Computed values

Calculations on the Cu-Ag compound Cu<sub>5</sub>Ag [P-6m2] with PET-OMAD-S (machine-learned potential) yield a Voigt–Reuss–Hill shear modulus of 47.71 GPa, a modulus of elasticity (Hill average) of 129.1 GPa, an elastic constant C<sub>11</sub> of 218.3 GPa, an elastic constant C<sub>12</sub> of 133.9 GPa, an elastic constant C<sub>13</sub> of 92.24 GPa and an elastic constant C<sub>33</sub> of 243.4 GPa.
With r2SCAN+rVV10, we obtain for calcium gadolinium antimonide (Ca<sub>3</sub>GdSb<sub>3</sub>) [Cc] a separation of the two highest valence bands in the VBM spin channel of 0.01 eV.
Calculations on a substitutional strontium impurity at the silver site in silver indium sulfide (AgInS<sub>2</sub>) [R-3m] (optimal growth conditions for forming the defect) with r2SCAN with HSE06 band edges yield an E<sub>f</sub>(q = +1, E<sub>F</sub> = E<sub>VBM</sub>) of -0.42 eV and an E<sub>f</sub>(q = 0, E<sub>F</sub> = E<sub>VBM</sub>) of 0.48 eV.
Calculations on a substitutional rhenium impurity at the vanadium site in zircon-type BiVO<sub>4</sub> (1 out of 6) with DFT (PBEsol) yield a calculated largest gap near E<sub>F</sub> of 2.160 eV and a calculated energy separation between the highest filled and lowest empty states of 0.000 eV.
Calculations on Ca4 Li2 O13 Si4 [P-1] with r2SCAN meta-GGA yield an elastic stiffness C24 of -0.4 GPa, an elastic stiffness C25 of 1.8 GPa, an elastic stiffness C26 of 1.9 GPa, an elastic stiffness C34 of -14.4 GPa, an elastic stiffness C35 of 0.0 GPa and an elastic stiffness C36 of 1.7 GPa.
With r2SCAN meta-GGA, we obtain for a (10-10) slab of Rh-Al compound RhAl<sub>2</sub> [P-62m] (12.3 Å thick) an average DOS within approximately ±0.2 eV of the Fermi level of 0.408 states/eV per atom.
With r2SCAN+rVV10, we obtain for sodium cadmium uranium selenide (Na<sub>2</sub>CdUSe<sub>4</sub>) [P2/m] an atomisation energy per atom of 3.85 eV per atom and a mass density of 5.94 g/cm³.
With r2SCAN+rVV10, we obtain for the ZB InP(100) surface (terminated by half a plane of In over P) a perpendicular relaxation of the outermost indium atoms away from the slab's central plane of -1.11 Å.
With r2SCAN meta-GGA, we obtain for K<sub>2</sub>H<sub>2</sub>P<sub>2</sub>O<sub>6</sub>·2H<sub>2</sub>O [P2<sub>1</sub>/c] a VB1–VB2 splitting of 0.00 eV.
With r2SCAN meta-GGA, we obtain for Li3Np2ZrS6 [C2/m] a D(E<sub>F</sub>) with spin-orbit interaction of 0.28 per eV per atom.
With r2SCAN+U, we obtain for cerium gadolinium aluminum oxide (CeGdAl<sub>2</sub>O<sub>6</sub>) [Imm2] an onset of opposite-spin states below the top of the valence band of 2.57 eV and a fully spin-polarised energy range at the bottom of the conduction band of 0.16 eV.
With r2SCAN meta-GGA, we obtain for 8H-ZnS [P6<sub>3</sub>mc] (at a temperature of 600 K) an a-axis κ<sub>ph</sub> within one 100 nm crystallite of 6.1 W/(m K), a lattice thermal conductivity κ<sub>L</sub> of an individual 100 nm crystallite along the b axis of 6.1 W/(m K) and a lattice thermal conductivity along the c axis within a single 100 nm grain of 4.6 W/(m K).
Calculations on the Cl1 H1 Ni1 O1(11-20) surface [P6<sub>3</sub>mc] (6.6 Å thick) with SevenNet-0 (machine-learned potential) yield a surface energy γ of 0.39 J/m2.
Calculations on Fr4 S5 Se1 [Cm] with DFT (PBEsol) yield a lowest optical-branch frequency at the BZ center (negative for an imaginary mode) of 22.06 cm^-1.
Calculations on Ni2GaSi3 [C2221] with r2SCAN meta-GGA yield an elastic stiffness C11 of 300 GPa, an elastic stiffness C12 of 91.8 GPa, an elastic stiffness C13 of 102 GPa, an elastic stiffness C22 of 305 GPa, an elastic stiffness C23 of 92.2 GPa and an elastic stiffness C33 of 302 GPa.
Calculations on a vacant germanium site in Ge1 O6 Ta2 [Cc] with r2SCAN with HSE06 band edges yield a (1-/2-) CTL above the VBM of 1.23 eV and a (1-/2-) CTL below the CBM of 2.07 eV.
With HSE06 hybrid DFT, we obtain for cesium iron tin chloride (CsFe<sub>2</sub>SnCl<sub>8</sub>) [C2/m] a highest Fe on-site moment magnitude within atom-centered spheres of 3.95 μB and a highest Cl on-site moment magnitude within atom-centered spheres of 0.18 μB.
With r2SCAN+rVV10, we obtain for C<sub>15</sub>H<sub>12</sub>F<sub>2</sub>N<sub>4</sub>O [P-1] an n-type DOS effective mass of 4.6 mₑ, a N<sub>C</sub> (300 K) of 2.5e+20 cm⁻³, an energy separation between the two lowest conduction bands of 0.00 eV, a hole effective mass of 3.9 mₑ, a density-of-states mass m<sub>d</sub>* for holes of 7.5 mₑ and a hole effective density of states (Nv) at room temperature of 5.2e+20 cm⁻³.
With HSE06 hybrid DFT, we obtain for AlB2-type ZrB2 [P6/mmm] (-1% biaxial strain in the (10-10) plane) a lowest optical-branch frequency at the BZ center (negative for an imaginary mode) of 476.4 cm^-1.
Calculations on a neutral vacant potassium site (site 1 of 2) in potassium technetium chloride (KTcCl<sub>3</sub>) [Cc] (40-site supercell, all Δμ = 0 relative to the elemental phases) with r2SCAN+rVV10 (remark: doubtful: it includes the strain energy of another functional's geometry) yield a formation enthalpy of 3.54 eV.
Calculations on Ag2GeS3 [Cmc21] with r2SCAN meta-GGA yield a vibrational free energy at 50 K of 31 meV/atom, a vibrational free energy at 100 K of 25 meV/atom, a vibrational free energy at 200 K of 1 meV/atom, a vibrational free energy at 298 K of -34 meV/atom, a vibrational free energy at 600 K of -182 meV/atom and a vibrational free energy at 1000 K of -436 meV/atom.
Calculations on Sn4Se3Te [R-3m] (+1.5% biaxial strain in the (0001) plane, other dimensions held) with r2SCAN meta-GGA yield a lowest optical-branch frequency at the BZ center (negative for an imaginary mode) of -68.88 cm^-1.
With r2SCAN meta-GGA, we obtain for VCrC [Fdd2] an elastic stiffness C44 of 108 GPa, an elastic stiffness C55 of 122 GPa and an elastic stiffness C66 of 158 GPa.
With HSE12s+SOC, we obtain for rubidium thallium selenide (RbTlSe) [R3m] a lowest optical-branch frequency at the BZ center (negative for an imaginary mode) of 59.93 cm^-1.
Calculations on Sr2Au2Bi [P4/mbm] with r2SCAN+rVV10 yield an imaginary part of the interband dielectric function at 0.5 eV of 23, an imaginary part of the interband dielectric function at 0.75 eV of 8.7, an imaginary part of the interband dielectric function at 1 eV of 10, an imaginary part of the interband dielectric function at 1.25 eV of 15, an imaginary part of the interband dielectric function at 1.5 eV of 9.8 and an imaginary part of the interband dielectric function at 2 eV of 19.
Calculations on strontium magnesium fluoride (SrMgF<sub>4</sub>) [Cmc2<sub>1</sub>] with r2SCAN meta-GGA (remark: signs depend on the cell's orientation) yield a second-order non-linear optical coefficient d33 of 0.06 pm/V, a second-order non-linear optical coefficient d31 of -0.02 pm/V and a second-order non-linear optical coefficient d32 of 0.01 pm/V.
With r2SCAN meta-GGA, we obtain for lithium iron cobalt arsenide (Li<sub>5</sub>Fe<sub>4</sub>Co<sub>2</sub>As<sub>6</sub>) [P4mm] a mass density of 5.05 g/cm³, an E<sub>hull</sub> (compound itself excluded from the hull) of 47 meV/atom, an atomisation energy per atom of 3.55 eV per atom and a DOS(E<sub>F</sub>) of 0.21 per eV per atom.
Calculations on the 119Sn Mössbauer spectrum of Ca3Au2Sn2 [C2/m] with r2SCAN meta-GGA yield a Sn Mössbauer shift δ (w.r.t. CaSnO<sub>3</sub> or SnO<sub>2</sub>) of 2.00 mm/s, a quadrupole splitting (QS) at the Sn site of -1.08 mm/s, a Sn-site V<sub>zz</sub> of 12.9 ×10²¹ V/m² and an electric field gradient asymmetry η at the tin nucleus of 0.18.
With r2SCAN+rVV10, we obtain for cesium thallium indium iodide (CsTlIn<sub>2</sub>I<sub>8</sub>) [R-3] a Cs-site V<sub>zz</sub> of -2.42 ×10²¹ V/m², an electric field gradient asymmetry η at the cesium nucleus of 0.00, a magnitude of C<sub>Q</sub>(Cs) of 0.201 MHz, a max. NQR freq. (Cs) of 0.043 MHz, a Tl-site V<sub>zz</sub> of -0.111 ×10²¹ V/m² and an electric field gradient asymmetry η at the thallium nucleus of 0.00.
With r2SCAN meta-GGA, we obtain for a (001) slab of thallium copper selenide (TlCu<sub>4</sub>Se<sub>3</sub>) [P4/mmm] (terminated by half a plane of Tl over Se) a surface energy γ of 0.20 J/m2.
Calculations on the oxygen self-interstitial in H-LaBO<sub>3</sub> (optimal growth conditions for forming the defect) with r2SCAN with HSE06 band edges (remark: further charges may be stable) yield an E<sub>f</sub>(q = +2, E<sub>F</sub> = E<sub>VBM</sub>) of 1.81 eV, an E<sub>f</sub>(q = +1, E<sub>F</sub> = E<sub>VBM</sub>) of 1.77 eV, an E<sub>f</sub>(q = 0, E<sub>F</sub> = E<sub>VBM</sub>) of 2.37 eV, an E<sub>f</sub>(q = -1, E<sub>F</sub> = E<sub>VBM</sub>) of 4.30 eV and an E<sub>f</sub>(q = -2, E<sub>F</sub> = E<sub>VBM</sub>) of 6.08 eV.
Calculations on C12H8AuN5O3 [C2] (-0.75% biaxial strain parallel to (001)) with r2SCAN+D4+SOC yield a volume per atom of 11.2 Å³ per atom.